- Cd4MgTeS4 in #44: PET-OMat-S (machine-learned potential) cell volume V 548.3 Å³, number of atoms in the cell 20, volume per atom 27.41 Å³
- Mo2TiHfO10 in #2: hybrid DFT (HSE06) cell volume V 225.9 Å³, number of formula units Z 1
- Hg3La2Ca in #123: HSEsol cell volume V 168.9 Å³, number of formula units Z 1, volume per atom 28.16 Å³
- GeIn in #221: DFT (r2SCAN) cell volume V 44.65 Å³, number of formula units Z 1
- SnSi5 in #156: PET-OMAD-S (machine-learned potential) cell volume V 132.9 Å³, number of atoms in the cell 6
- ScBr2I in #12: PET-OMat-S+D3(BJ) (machine-learned potential) cell volume V (16 atoms) 525.4 Å³
- RhMo3Ta4 in #47: DFT (r2SCAN) cell volume V (8 atoms) 131.4 Å³, volume per atom 16.43 Å³
- SrSbO2Cl in #63: r2SCAN+D3(BJ)-ATM cell volume V 370.4 Å³, number of formula units Z 4, volume per atom 18.52 Å³
- PtSr2O2S2 in #44: DFT-PBE cell volume V 268.8 Å³, number of formula units Z 2
- AlY3C in #221: DFT (r2SCAN) cell volume V 116.7 Å³, number of atoms in the cell 5
- monoclinic PbGeO3: DFT (r2SCAN) cell volume V (Z = 12) 976.8 Å³, volume per atom 16.28 Å³
- FePtNi2 in P-6m2: EAM (force field) cell volume V 47.34 Å³, number of atoms in the cell 4